Computed values

strontium aluminum titanium oxide (SrAl2TiO6) (space group R32) | r²SCAN | unit-cell volume (hexagonal axes, 30 atoms): 302.1 Å³ | volume per atom: 10.07 Å³
Eu-Zn-Cu-Ga compound Eu4Zn7CuGa8 (space group I-42m) | PET-OMat-S (machine-learned potential) (remark: not the ground state) | unit cell volume: 791.8 Å³ | number of formula units Z: 2
AuBe5-type ZrNi5 (space group F-43m) | HSE06+D3 | volume of the conventional unit cell (24 atoms): 285.6 Å³
Al7PAs6 (space group R3m) | r²SCAN | unit-cell volume (hexagonal axes): 945.4 Å³ | number of formula units Z: 3
Sn2PbGeS4 (space group Pmc21) | r²SCAN | unit cell volume (Z = 2): 403.2 Å³
Fe4MnB2P (space group I4/mcm) | GGA-PBEsol | unit cell volume: 296.5 Å³ | number of formula units Z: 4
KMgPO4·H2O (space group Pmn21) | r²SCAN | conventional cell volume (Z = 2): 218.0 Å³ | volume per atom: 10.90 Å³
Ru-Pt-Zn-Al compound RuPtZnAl (space group F-43m) | LDA | volume of the unit cell (16 atoms): 211.7 Å³
Pt-Zn-Ga compound PtZnGa2 (space group P-3m1) | optB88-vdW | volume of the unit cell: 72.45 Å³ | number of atoms in the cell: 4
AgP2F12 (space group P-1) | r2SCAN+D3(BJ) | cell volume: 182.0 Å³ | number of atoms in the cell: 15
Zn5MgS3Te3 (space group P3m1) | GGA-PBEsol | conventional cell volume: 288.7 Å³ | number of formula units Z: 1
calcium zinc cadmium silicide (Ca2ZnCdSi2) (space group C2/m) | GGA-PBEsol | unit cell volume: 515.3 Å³ | number of formula units Z: 4